First-principles data

Compound; Symmetry; System; Theory; Result
Y6Pd2LiZn3; I4mm; -; HSE06 hybrid DFT; N(E) within ~0.4 eV of E_F 0.571 states/eV per atom
Hf4O4TeS3; I4mm, tetragonal; I4mm order with 57% unlike pairs; HSE06+D3; theoretical band gap 2.12 eV
AgInP2Se6; P-31c, trigonal; sheet, 1 layer; HSE06+D3; theoretical min. direct gap 2.180 eV
Ta2Co5ZnB2; P4/mbm, tetragonal; -; r2SCAN meta-GGA; "EFG V_zz (Ta) 16.4 ×10²¹ V/m²; tantalum electric field gradient (EFG) asymmetry parameter 0.15; Ta NQCC (absolute value) 1261 MHz; highest pure quadrupole resonance frequency of tantalum 270 MHz; EFG V_zz (Zn) 1.94 ×10²¹ V/m²; zinc electric field gradient (EFG) asymmetry parameter 0.00"
NbFePd6; P4/mmm, tetragonal; -; r2SCAN meta-GGA; "niobium 4d density of states at the Fermi energy per eV per niobium atom 0.37; iron 3d density of states at the Fermi energy per eV per iron atom 1.35; palladium 4d density of states at the Fermi energy per eV per palladium atom 0.091"
AgAlP2S6; P2/c, monoclinic; -; HSE06+D3; "theoretical min. direct gap 3.11 eV; D_calc 3.31 g/cm³; energy relative to competing phases 5 meV/atom"
BiSc15Mo8O48; Fmm2, orthorhombic; -; HSEsol; magnetic moment 0.00 μ_B/atom
Sc2FeVO6; R3; -; MACE-MPA-0 (machine-learned potential); bulk modulus B 165 GPa